First-principles data

According to r2SCAN+rVV10, RbNaAuAs (P21/m, No. 11) has a mean Rb Bader volume of 27.0 Å^3, a mean Na Bader volume of 11.3 Å^3, a mean Au Bader volume of 29.7 Å^3 and a mean As Bader volume of 40.4 Å^3.

According to r2SCAN meta-GGA, Rh2CuZn3 (P4/mmm) has a mean Rh Bader volume of 16.3 Å^3, a mean Cu Bader volume of 12.6 Å^3 and a mean Zn Bader volume of 11.0 Å^3.

At the r2SCAN meta-GGA level, TlAg3S2 (Pbcn, No. 60) shows a mean Tl Bader volume of 27.9 Å^3, a mean Ag Bader volume of 19.2 Å^3 and a mean S Bader volume of 22.3 Å^3.

According to r2SCAN meta-GGA, HfZr7 (Immm, No. 71) has a mean Hf Bader volume of 23.0 Å^3 and a mean Zr Bader volume of 23.1 Å^3.

At the r2SCAN+rVV10 level, Y5SiBi4 (I4/m) shows a mean Y Bader volume of 17.3 Å^3, a mean Si Bader volume of 38.3 Å^3 and a mean Bi Bader volume of 43.5 Å^3.

At the r2SCAN meta-GGA level, TiNb2Ir (Ama2, No. 40) shows a mean Ti Bader volume of 10.4 Å^3, a mean Nb Bader volume of 15.4 Å^3 and a mean Ir Bader volume of 24.8 Å^3.

At the r2SCAN+rVV10 level, Ag2MgBr4 (I-42m, No. 121) shows a mean Ag Bader volume of 24.6 Å^3, a mean Mg Bader volume of 6.6 Å^3 and a mean Br Bader volume of 38.4 Å^3.

According to r2SCAN+rVV10, PbSe2 (I4/mcm, No. 140) has a mean Pb Bader volume of 24.4 Å^3 and a mean Se Bader volume of 27.9 Å^3.

According to r2SCAN meta-GGA, Sc3As (Cmcm, No. 63) has a mean Sc Bader volume of 18.2 Å^3 and a mean As Bader volume of 31.6 Å^3.

According to r2SCAN meta-GGA, Tm5Ir2 (C2/c, No. 15) has a mean Tm Bader volume of 20.0 Å^3 and a mean Ir Bader volume of 36.3 Å^3.

According to r2SCAN meta-GGA, La8AuIn2 (C2/m, No. 12) has a mean La Bader volume of 30.5 Å^3, a mean Au Bader volume of 36.5 Å^3 and a mean In Bader volume of 39.7 Å^3.

According to r2SCAN meta-GGA, PuRhIrGe2 (I-4m2) has a mean Pu Bader volume of 20.7 Å^3, a mean Rh Bader volume of 17.5 Å^3, a mean Ir Bader volume of 20.4 Å^3 and a mean Ge Bader volume of 15.5 Å^3.